Simulation summary

Task: estimate the DD-RSH-CAM result for the point defect N_O in MgZn2As2O8 (P2_1/c) (site 4e at 0.21 0.57 0.14).
Answer: charge-state transition level (0/−) referenced to the VBM 4.72 eV and charge-state transition level (0/−) under the CBM 2.67 eV

Task: estimate the r2SCAN with HSE06 band edges result for the point defect Fe_Cu in sulvanite VCu3S4 (P-43m).
Answer: charge-state transition level (+/0) referenced to the VBM 0.27 eV, charge-state transition level (+/0) under the CBM 1.77 eV, charge-state transition level (0/−) referenced to the VBM 1.87 eV and charge-state transition level (0/−) under the CBM 0.16 eV

Task: estimate the r2SCAN result for the point defect V_W in 2H-tungsten disulfide (remark: v_W(-3) may not be converged).
Answer: charge-state transition level (2−/3−) referenced to the VBM 1.19 eV

Q: What does r2SCAN with HSE06 band edges give for the point defect P_S in In4Bi3S10 (P-1) (site 2i at 0.37 0.52 0.9)?
A: The charge-state transition level (3+/−) referenced to the VBM is 0.55 eV and the charge-state transition level (3+/−) under the CBM is 1.03 eV.

Q: What does r2SCAN give for P on N's site next to interstitial H in wurtzite GaN (P63mc)?
A: The charge-state transition level (+/−) referenced to the VBM is 2.07 eV.

Q: What does r2SCAN with HSE06 band edges give for interstitial Be in BeO (P42/mnm) (remark: further charges may be stable)?
A: The charge-state transition level (2+/+) referenced to the VBM is 6.73 eV, the charge-state transition level (2+/+) under the CBM is 2.40 eV, the charge-state transition level (+/0) referenced to the VBM is 6.92 eV, the charge-state transition level (+/0) under the CBM is 2.22 eV, the charge-state transition level (0/2−) referenced to the VBM is 7.84 eV and the charge-state transition level (0/2−) under the CBM is 1.30 eV.

Q: What does HSE06 give for the point defect H_i in PdZnSr2O5 (Cmc2_1)?
A: The charge-state transition level (+/0) referenced to the VBM is 1.20 eV, the charge-state transition level (+/0) under the CBM is 0.72 eV, the charge-state transition level (0/−) referenced to the VBM is 1.23 eV and the charge-state transition level (0/−) under the CBM is 0.69 eV.

Task: estimate the r2SCAN with HSE06 band edges result for the point defect C_O in dithorium oxide phosphate (Th2O(PO4)2) (Cmce) (site 16g at 0.17 0.18 0.42) (remark: further charges may be stable).
Answer: charge-state transition level (0/−) referenced to the VBM 3.57 eV, charge-state transition level (0/−) under the CBM 3.38 eV, charge-state transition level (−/2−) referenced to the VBM 4.58 eV and charge-state transition level (−/2−) under the CBM 2.38 eV

Task: estimate the PBE0 result for the V_Ga–Si_Ga center in IGZO (InGaZnO4) (P2/m) (an ordered alloy) (remark: the host may rearrange around Si_Ga–v_Ga(+1); Si_Ga–v_Ga can rearrange into a lower defect).
Answer: charge-state transition level (+/2−) referenced to the VBM 1.80 eV

Q: What does r2SCAN+rVV10 with HSE06 band edges give for the point defect Nb_Mo in molybdenum sulfide selenide (MoSeS) (P-3m1)?
A: The charge-state transition level (0/−) referenced to the VBM is 0.10 eV and the charge-state transition level (0/−) under the CBM is 1.20 eV.

Q: What does HSE06 give for the point defect V_F in AlCaSiO4F (C2/c)?
A: The charge-state transition level (+/0) referenced to the VBM is 4.41 eV, the charge-state transition level (+/0) under the CBM is 2.86 eV, the charge-state transition level (0/−) referenced to the VBM is 5.05 eV and the charge-state transition level (0/−) under the CBM is 2.22 eV.

Task: estimate the HSE06 result for the P_In–Cd_In center in indium phosphide (InP).
Answer: charge-state transition level (+/0) referenced to the VBM 1.22 eV, charge-state transition level (+/0) under the CBM 0.13 eV, charge-state transition level (0/−) referenced to the VBM 1.31 eV and charge-state transition level (0/−) under the CBM 0.05 eV

Q: What does DD-RSH-CAM give for the point defect Ni_C in 4H-silicon carbide (site 2a at 0 0 0.19)?
A: The charge-state transition level (2+/+) referenced to the VBM is 1.69 eV, the charge-state transition level (2+/+) under the CBM is 1.67 eV, the charge-state transition level (0/−) referenced to the VBM is 2.91 eV and the charge-state transition level (0/−) under the CBM is 0.45 eV.

Task: estimate the HSE06 result for the point defect V_C in Al5C3N (P6_3mc) (site 2b at 1/3 2/3 0.98) (remark: further charges may be stable).
Answer: charge-state transition level (2+/+) referenced to the VBM 1.28 eV, charge-state transition level (2+/+) under the CBM 0.35 eV, charge-state transition level (+/0) referenced to the VBM 1.40 eV and charge-state transition level (+/0) under the CBM 0.23 eV

Task: estimate the HSE06 result for Si on B's site in Na3BP2 (P21/c).
Answer: charge-state transition level (+/0) referenced to the VBM 0.97 eV, charge-state transition level (+/0) under the CBM 1.64 eV, charge-state transition level (0/−) referenced to the VBM 1.47 eV and charge-state transition level (0/−) under the CBM 1.14 eV

Task: estimate the DD-RSH-CAM result for interstitial H in Rb3Pr3P4S16 (P-1) (remark: 4f levels left out).
Answer: charge-state transition level (+/−) referenced to the VBM 2.58 eV and charge-state transition level (+/−) under the CBM 1.57 eV